Computed values

r2SCAN run on Cu4Nd3Ge4 (space group Immm) finished: energy above hull = 15 meV/atom, states at Fermi level = 0.21 per eV per atom, unenhanced Sommerfeld coefficient = 5.5 mJ/(mol K²), density = 7.86 g/cm³
PBEsol+DMFT run on GaFeLu2C (space group P4/mmm) finished: electronic heat capacity coefficient γ = 11.390 mJ/(mol K²)
r2SCAN run on Co2MnSn (space group Fm-3m) finished: vibrational entropy (50 K) = 6.0 J/(mol K), vibrational entropy (100 K) = 29.6 J/(mol K), vibrational entropy (200 K) = 78.8 J/(mol K), vibrational entropy (298 K) = 114.0 J/(mol K), vibrational entropy (600 K) = 180.8 J/(mol K), vibrational entropy (1000 K) = 231.2 J/(mol K)
r2SCAN run on Au3La2Ge (space group Fmmm) finished: energy above hull = 18 meV/atom, cohesive energy = 4.58 eV/atom, states at Fermi level = 0.56 per eV per atom, unenhanced Sommerfeld coefficient = 7.98 mJ/(mol K²), density = 10.8 g/cm³, formation energy with spin-orbit coupling = -0.933 eV/atom
r2SCAN run on Ir2LaSrGe4 (space group Amm2) finished: energy above hull = 11 meV/atom, cohesive energy = 5.21 eV/atom, states at Fermi level = 0.45 per eV per atom, unenhanced Sommerfeld coefficient = 8.56 mJ/(mol K²), density = 8.88 g/cm³, formation energy with spin-orbit coupling = -0.765 eV/atom
PET-OMAD-S (machine-learned potential) run on ordered CoGa0.5Al0.5 (space group Fm-3m) finished: lowest optical phonon at the zone centre (negative if imaginary) = 225.4 cm⁻¹, mean linear thermal expansion coefficient at 300 K = 10.80 10⁻⁶/K, mean Grüneisen parameter at 300 K = 1.801, heat capacity at constant pressure at 300 K = 45.46 J/(mol K), entropy at 298.15 K = 49.88 J/(mol K)
r2SCAN+rVV10 run on Sn2Bi2Te5 (space group P-3m1) finished: vibrational entropy (50 K) = 97.2 J/(mol K), vibrational entropy (100 K) = 218.7 J/(mol K), vibrational entropy (200 K) = 364.5 J/(mol K), vibrational entropy (298 K) = 452.7 J/(mol K), vibrational entropy (600 K) = 608.4 J/(mol K), vibrational entropy (1000 K) = 722.7 J/(mol K)
PBEsol+DMFT run on NiCrP (space group Pnma) (remark: not the ground state) finished: electronic heat capacity coefficient γ = 33.90 mJ/(mol K²)
r2SCAN run on MnGa (space group R-3m) finished: energy above hull = 67 meV/atom, cohesive energy = 3.20 eV/atom, states at Fermi level = 0.54 per eV per atom, unenhanced Sommerfeld coefficient = 2.54 mJ/(mol K²), density = 7.10 g/cm³
PBEsol+DMFT run on MoTiV2S8 (space group Pmm2) finished: electronic heat capacity coefficient γ = 35.20 mJ/(mol K²)
PBEsol+DMFT run on NiCoO2 (space group R-3m) finished: electronic heat capacity coefficient γ = 13.180 mJ/(mol K²)
r2SCAN run on V2TiSi2 (space group P4/mbm) finished: energy above hull = 76 meV/atom, cohesive energy = 5.32 eV/atom, states at Fermi level = 0.35 per eV per atom, unenhanced Sommerfeld coefficient = 4.10 mJ/(mol K²), density = 5.05 g/cm³
r2SCAN run on Zn3PdTi8 (space group P4/mmm) finished: energy above hull = 0.0 meV/atom, cohesive energy = 4.08 eV/atom, states at Fermi level = 0.78 per eV per atom, unenhanced Sommerfeld coefficient = 22.2 mJ/(mol K²), density = 5.91 g/cm³
PBEsol+DMFT run on Heusler NbCo2Al (space group Fm-3m) finished: electronic heat capacity coefficient γ = 25.776 mJ/(mol K²)
PBEsol+DMFT run on Nb2FeGa3 (space group P63/mmc), (10-10) surface, 13.1 Å film finished: electronic heat capacity coefficient γ = 18.000 mJ/(mol K²)
PBEsol+DMFT run on Ni5Si (space group Pmmn) finished: electronic heat capacity coefficient γ = 24.402 mJ/(mol K²)
PBEsol+DMFT run on AlSn5Co6 (space group Cmmm) finished: electronic heat capacity coefficient γ = 66.38 mJ/(mol K²)
PBEsol+DMFT run on MoV2Se6 (space group P-6m2), +2% uniaxial deformation along [11-20], cell otherwise fixed finished: electronic heat capacity coefficient γ = 32.067 mJ/(mol K²)
r2SCAN run on Zn8Pd (space group I4/mmm) finished: energy above hull = 45 meV/atom, cohesive energy = 1.91 eV/atom, states at Fermi level = 0.19 per eV per atom, unenhanced Sommerfeld coefficient = 4.14 mJ/(mol K²), density = 8.36 g/cm³
PBEsol+DMFT run on Al4Ni2CoPt (space group Amm2) finished: electronic heat capacity coefficient γ = 11.672 mJ/(mol K²)
r2SCAN run on Co28Al (space group I-43m) finished: cohesive energy = 4.68 eV/atom, states at Fermi level = 0.62 per eV per atom, unenhanced Sommerfeld coefficient = 42.0 mJ/(mol K²), density = 8.79 g/cm³
PBEsol+DMFT run on ordered SnVS0.5Se3.5 (space group P3m1), in the Ti2V2SSe7 lattice finished: electronic heat capacity coefficient γ = 14.610 mJ/(mol K²)
r2SCAN run on Al4GaIr (space group I4_1/amd) finished: energy above hull = 14 meV/atom, cohesive energy = 4.54 eV/atom, states at Fermi level = 0.31 per eV per atom, unenhanced Sommerfeld coefficient = 4.38 mJ/(mol K²), density = 5.86 g/cm³, formation energy with spin-orbit coupling = -0.483 eV/atom
r2SCAN+rVV10 run on LiTeI4 (space group Cccm) finished: energy above hull = 34 meV/atom, cohesive energy = 2.18 eV/atom, states at Fermi level = 0.15 per eV per atom, unenhanced Sommerfeld coefficient = 2.10 mJ/(mol K²), density = 4.88 g/cm³, formation energy with spin-orbit coupling = -0.512 eV/atom
r2SCAN run on Sn2Au9Ag (space group P-1) finished: energy above hull = 85 meV/atom, cohesive energy = 3.33 eV/atom, states at Fermi level = 0.31 per eV per atom, unenhanced Sommerfeld coefficient = 8.8 mJ/(mol K²), density = 14.31 g/cm³, formation energy with spin-orbit coupling = 0.023 eV/atom
r2SCAN, harmonic run on Al3MgON3 (space group Pmn2_1) finished: ratio of the lowest phonon gap's upper edge to its lower (1 if there is no gap) by r2SCAN = 1, zero-point energy by r2SCAN = 92.0 meV per atom, vibrational entropy at 298 K by r2SCAN = 91.2 J/(mol K)
r2SCAN run on In4AuNiSr2 (space group Amm2) finished: energy above hull = 52 meV/atom, cohesive energy = 3.17 eV/atom, states at Fermi level = 0.43 per eV per atom, unenhanced Sommerfeld coefficient = 8.00 mJ/(mol K²), density = 7.44 g/cm³, formation energy with spin-orbit coupling = -0.525 eV/atom
PBEsol+DMFT run on NbOF2 (space group P4/mmm) finished: electronic heat capacity coefficient γ = 30.632 mJ/(mol K²)
r2SCAN+rVV10 run on Ca3P2 (space group C2/m) finished: isochoric heat capacity (50 K) = 26.5 J/(mol K), isochoric heat capacity (100 K) = 69.5 J/(mol K), isochoric heat capacity (200 K) = 105.0 J/(mol K), isochoric heat capacity (298 K) = 115.0 J/(mol K), isochoric heat capacity (600 K) = 122.0 J/(mol K), isochoric heat capacity (1000 K) = 124.0 J/(mol K); vs measured: Ca3P2 (phase not stated): heat capacity 116.31 J/(mol K) (298.15 K)
r2SCAN run on ordered HgGe0.5Si0.5P2 (space group I-4) finished: isochoric heat capacity (50 K) = 27.6 J/(mol K), isochoric heat capacity (100 K) = 48.8 J/(mol K), isochoric heat capacity (200 K) = 76.4 J/(mol K), isochoric heat capacity (298 K) = 87.6 J/(mol K), isochoric heat capacity (600 K) = 96.4 J/(mol K), isochoric heat capacity (1000 K) = 98.4 J/(mol K)
r2SCAN run on Ti6AlAs2 (space group P-62m) finished: energy above hull = 38 meV/atom, cohesive energy = 4.86 eV/atom, states at Fermi level = 0.36 per eV per atom, unenhanced Sommerfeld coefficient = 7.74 mJ/(mol K²), density = 5.24 g/cm³
r2SCAN+U+rVV10 run on CsVBr3 (space group P63/mmc) finished: isochoric heat capacity (50 K) = 64.0 J/(mol K), isochoric heat capacity (100 K) = 97.5 J/(mol K), isochoric heat capacity (200 K) = 116.0 J/(mol K), isochoric heat capacity (298 K) = 120.5 J/(mol K), isochoric heat capacity (600 K) = 123.5 J/(mol K), isochoric heat capacity (1000 K) = 124.5 J/(mol K)